First-principles data

BeSnI4 (Cm) by r2SCAN with spin-orbit coupling => valley splitting of the valence edge in r2SCAN 0.000 meV